| Crystal | Symmetry | Theory | Result |
|---|---|---|---|
| simple cubic bismuth | - | PET-MAD-S 1.6 (machine-learned potential) | unit cell volume (1 atom) 34.49 Å³ |
| AlB<sub>2</sub>N<sub>2</sub>P | P3m1 | DFT (PBE) | unit cell volume (6 atoms) 58.10 Å³; volume per atom 9.683 Å³ |
| LuInSe2 | R3m | DFT (PBEsol) | unit cell volume (hexagonal axes) 316.0 Å³; number of formula units Z 3; volume per atom 26.33 Å³ |
| BaGaGe | P-6m2 | r2SCAN meta-GGA | unit-cell volume 83.30 Å³; number of atoms in the cell 3; volume per atom 27.77 Å³ |
| Ga<sub>2</sub>AlAsSb<sub>2</sub> | I-4m2 | DFT (PBEsol) | unit cell volume (Z = 2) 255.9 Å³ |
| Ga<sub>2</sub>In<sub>2</sub>As<sub>2</sub>PSb | P2 | HSE06 hybrid DFT | volume of the unit cell 211.3 Å³; number of atoms in the cell 8 |
| LiAsSe<sub>2</sub> | C2/m | PET-OMat-S (machine-learned potential) | unit cell volume (16 atoms) 363.4 Å³ |
| Ni<sub>3</sub>PdSn<sub>3</sub> | Cm | MACE-MPA-0 (machine-learned potential) | unit-cell volume 238.7 Å³; number of atoms in the cell 14; volume per atom 17.05 Å³ |